DFT results

* La2Pt8P (Amm2): PBEsol formation energy -0.93 eV per atom
* NaTlSrCl6 (P-31c): r2SCAN+rVV10 formation energy -1.83 eV per atom
* CoIn₂ (Fm3̄m): RPA@r2SCAN formation energy 0.09 eV per atom
* Cs₂Cu₂CrTe₄ (C2/m): HSE06 (remark: doubtful: it includes the strain energy of another functional's geometry) formation energy -0.64 eV per atom
* Sm₂US₅ (Pnma): r2SCAN formation energy -2.21 eV per atom
* SrPd₃Be₂ (P6/mmm): r2SCAN formation energy -0.60 eV per atom
* Sc₂HfAg (P4/mmm): HSE06 (remark: doubtful: it includes the strain energy of another functional's geometry) formation energy -0.10 eV per atom
* Ag₂Ni₂(TeO₃)₃ (R3): r2SCAN+U formation energy -0.93 eV per atom
* MoAuSe₄ (P2/m): r2SCAN formation energy -0.22 eV per atom
* Zr2Pt (Immm): r2SCAN+SOC (remark: doubtful: it includes the strain energy of another functional's geometry) formation energy -0.77 eV per atom
* Na₃Fe₂PdO₆ (C2/m): r2SCAN+U formation energy -1.56 eV per atom
* CHN₅O₃ (Cc): LDA formation energy -0.29 eV per atom